compound & symmetry & theory & result \\
\hline
SbAs & R3m & AM05 & volume of the unit cell (hexagonal axes) 155.9 Å³; number of atoms in the cell 6 \\
CrNiF6 & R-3 & PBEsol & volume of the unit cell (hexagonal axes, 24 atoms) 272.5 Å³; volume per atom 11.36 Å³ \\
Mn5 Si3 Y1 & #63 & r2SCAN & volume of the unit cell (Z = 4) 549.4 Å³ \\
As2 Ca1 Fe4 & #136 & r2SCAN & volume of the unit cell (14 atoms) 218.5 Å³ \\
nickel ditelluride (NiTe2) & #58 & BEEF-vdW & volume of the unit cell 141.8 Å³; number of formula units Z 2 \\
La2 Ni1 O6 Rh1 & #14 & HSE06 & volume of the unit cell (Z = 2) 243.8 Å³; volume per atom 12.19 Å³ \\
Ca3LaSe4 & Cmmm & PBEsol & volume of the unit cell (16 atoms) 412.4 Å³ \\
Bi1 O3 Ru1 & #161 & PBE & volume of the unit cell (hexagonal axes, 30 atoms) 370.1 Å³ \\
Ni4 Pd1 & #12 & PBE & volume of the unit cell 119.6 Å³; number of atoms in the cell 10 \\
Ag1 Au8 & #139 & PBEsol & volume of the unit cell 304.9 Å³; number of formula units Z 2 \\
Li3 Mn1 Ni2 O6 & #12 & r2SCAN & volume of the unit cell 203.3 Å³; number of atoms in the cell 24; volume per atom 8.470 Å³ \\
cubic strontium titanate & #221 & PET-MAD-S 1.6+D3(BJ) (machine-learned potential) & volume of the unit cell 59.00 Å³; number of atoms in the cell 5 \\
zincblende gallium antimonide & - & LAK & volume of the unit cell (Z = 4) 245.7 Å³ \\
Ba3SiSe5 & I4/mcm & MACE-MPA-0+D3(BJ) (machine-learned potential) & volume of the unit cell 1063 Å³; number of atoms in the cell 36 \\
Li3NbSe2Te2 & Cmm2 & MACE-MPA-0 (machine-learned potential) & volume of the unit cell (Z = 2) 531.9 Å³; volume per atom 33.25 Å³ \\
C2 Ni3 Pd3 & #5 & HSE06 & volume of the unit cell (Z = 2) 181.1 Å³ \\
GeSiCSn & I212121 & PET-MAD-S 1.6 (machine-learned potential) & volume of the unit cell 286.4 Å³; number of atoms in the cell 16 \\
lithium orthoniobate (Li3NbO4) & #12 & WC & volume of the unit cell 149.4 Å³; number of formula units Z 2 \\
diamond-cubic germanium & #227 & SCAN & volume of the unit cell 182.2 Å³; number of atoms in the cell 8; volume per atom 22.78 Å³ \\
Na3Nb5O10 & Amm2 & r2SCAN & volume of the unit cell (36 atoms) 443.2 Å³ \\
Al3 O7 V1 & #160 & r2SCAN & volume of the unit cell (hexagonal axes, 33 atoms) 360.7 Å³; volume per atom 10.93 Å³ \\
Ga3Al2P4Sb & R3m & SOGGA & volume of the unit cell (hexagonal axes) 646.8 Å³; number of formula units Z 3 \\
Ge3 La1 Rh1 & #107 & PBEsol & volume of the unit cell 193.9 Å³; number of atoms in the cell 10 \\
Bi1 Li3 O4 & #31 & r2SCAN & volume of the unit cell (16 atoms) 189.6 Å³; volume per atom 11.85 Å³ \\
keatite (silica) & - & Tersoff (force field) & volume of the unit cell 529.0 Å³; number of formula units Z 12 \\
F4 H3 Na1 & #148 & r2SCAN+rVV10 & volume of the unit cell (hexagonal axes, 48 atoms) 468.5 Å³; volume per atom 9.760 Å³ \\
As1 Ba2 Sb1 Zn1 & #11 & HSE06 & volume of the unit cell 354.8 Å³; number of formula units Z 2 \\
Al4 Cd1 In3 Ir4 Rh4 & #215 & SevenNet-0 (machine-learned potential) & volume of the unit cell 247.6 Å³; number of formula units Z 1; volume per atom 15.47 Å³ \\
Hf1 Pt1 Si1 & #216 & PBE & volume of the unit cell 226.6 Å³; number of formula units Z 4 \\
Ce2Zn2Al4SiGe & Amm2 & PET-OMat-S (machine-learned potential) & volume of the unit cell 383.3 Å³; number of atoms in the cell 20; volume per atom 19.16 Å³ \\
SnSi3 & P3m1 & PBEsol & volume of the unit cell 92.89 Å³; number of formula units Z 1; volume per atom 23.22 Å³ \\
WZ aluminum arsenide & - & PET-OMat-S (machine-learned potential) & volume of the unit cell 94.22 Å³; number of formula units Z 2; volume per atom 23.55 Å³ \\